First-principles data

Fm-3m LuS(100) on P-4m2 Ga2AsP(001) [zincblende (100)], fit 2 | r2SCAN+rVV10 with HSE06 band edges (remark: this method failed a lab check: a barrier's change between two metals on one substrate) | electron barrier 0.843 eV | hole barrier 0.917 eV
CoMn2Te4 in #227 | r²SCAN | electrons per atom (filled shells, Te 5p) 4.6 | band centre from the Fermi level (filled shells, Te 5p) -2.88 eV